First-principles data

At the r2SCAN+D3(BJ) level, 1T-HfS2 (P-3m1) shows a cell volume V of 66.54 Å³ and a number of atoms in the cell of 3.
According to r²SCAN, sphalerite SeZn has a cell volume V of 182.1 Å³, a number of atoms in the cell of 8 and a volume per atom of 22.76 Å³.
According to r²SCAN, orthorhombic Ba4OP2 (Cmce) has a cell volume V (28 atoms) of 893.5 Å³.
According to HSEsol, trigonal BaMg2P2 (P-3m1) has a cell volume V of 122.4 Å³ and a number of atoms in the cell of 5.
At the r²SCAN level, orthorhombic La4PdSn8 (Pmm2) shows a cell volume V (Z = 1) of 373.0 Å³.
According to LDA, Al5As4Sb (Imm2) has a cell volume V (20 atoms) of 472.8 Å³.
According to GGA-PBEsol, Si5C (I-4m2) has a cell volume V (Z = 2) of 196.3 Å³.
At the r²SCAN level, monoclinic Ag2Au7In2 (C2/m) shows a cell volume V of 423.9 Å³ and a number of formula units Z of 2.
At the r²SCAN level, cubic HfO6Rb2Te (Fm-3m) shows a cell volume V (Z = 4) of 532.8 Å³ and a volume per atom of 13.32 Å³.
At the PET-OMat-S (machine-learned potential) level, orthorhombic Ge2Ni2RhSc3Si (Amm2) shows a cell volume V (18 atoms) of 282.0 Å³.
According to LAK, tetragonal MgO (P42/mnm) has a cell volume V (Z = 4) of 99.04 Å³ and a volume per atom of 12.38 Å³.
According to r²SCAN, orthorhombic Ge4Ta3Y2 (Pnma) has a cell volume V of 671.4 Å³ and a number of formula units Z of 4.
According to rev-vdW-DF2, ZrAs2O6F2 (P-3m1) has a cell volume V (11 atoms) of 165.8 Å³.
At the r2SCAN+rVV10 level, hexagonal IO6RbSb4 (P6/mmm) shows a cell volume V of 269.5 Å³ and a number of atoms in the cell of 12.
At the PET-OMat-S (machine-learned potential) level, tetragonal BeGe2MgP4 (I-4) shows a cell volume V of 321.7 Å³, a number of formula units Z of 2 and a volume per atom of 20.10 Å³.
According to r2SCAN+SOC, monoclinic AgIIn2S3 (Cm) has a cell volume V of 397.6 Å³, a number of atoms in the cell of 14 and a volume per atom of 28.40 Å³.
At the r²SCAN level, ScTaNb4 (P-1) shows a cell volume V of 112.8 Å³ and a number of atoms in the cell of 6.
At the r²SCAN level, tetragonal AlGeRu2Si (P4/mmm) shows a cell volume V (Z = 2) of 144.0 Å³.
At the HSEsol level, Si6P2S9 (C2) shows a cell volume V of 688.8 Å³ and a number of atoms in the cell of 34.
At the r2SCAN+U+rVV10 level, tetragonal Br2CaCuO2Sr (I4mm) shows a cell volume V of 263.6 Å³ and a number of formula units Z of 2.
At the optPBE-vdW level, Ta3Cr (P4/mmm) shows a cell volume V of 66.77 Å³ and a number of formula units Z of 1.
At the GGA-PBE level, monoclinic N2OSiTi (Cm) shows a cell volume V of 265.7 Å³ and a number of formula units Z of 4.
At the GGA-PBEsol level, trigonal CdMgTe2 (P3m1) shows a cell volume V of 135.3 Å³ and a number of formula units Z of 1.
At the GGA-PBEsol level, tetragonal Sn (P43212) shows a cell volume V (12 atoms) of 351.2 Å³.
At the PET-OMat-S (machine-learned potential) level, orthorhombic MoN4Zn3 (Pmn21) shows a cell volume V (16 atoms) of 199.7 Å³.
According to r2SCANh, triclinic Ge5O24Zn12Zr (P1) has a cell volume V of 562.8 Å³ and a number of atoms in the cell of 42.
According to r2SCAN+rVV10, orthorhombic GeSSe (I212121) has a cell volume V of 302.3 Å³, a number of formula units Z of 4 and a volume per atom of 25.19 Å³.
At the r2SCAN+SOC level, hexagonal BaBiCu (P-6m2) shows a cell volume V (Z = 1) of 92.65 Å³ and a volume per atom of 30.88 Å³.
According to HSE06, CuAgAl2Te4 (P1) has a cell volume V (Z = 2) of 469.5 Å³ and a volume per atom of 29.34 Å³.
At the r²SCAN level, chalcopyrite CdGeP2 (I-42d) shows a cell volume V of 359.5 Å³ and a number of formula units Z of 4.
At the r²SCAN level, cubic Pd7Ru (Fm-3m) shows a cell volume V of 476.8 Å³ and a number of formula units Z of 4.
At the LDA level, orthorhombic NRuW (Imma) shows a cell volume V of 136.4 Å³ and a number of atoms in the cell of 12.